Computed values

[r2SCAN+U shifted to the HSE06 gap] NpVF6 in Fm-3m: absorption coefficient at 589 nm from direct transitions = 0.00 per μm
[r2SCAN shifted to the HSE06 gap] Zr3Pt3Sb4 in I-43d: absorption coefficient at 589 nm from direct transitions = 64 per μm, ideal solar cell efficiency for a 0.5 μm thick absorber with direct absorption only = 24.7 %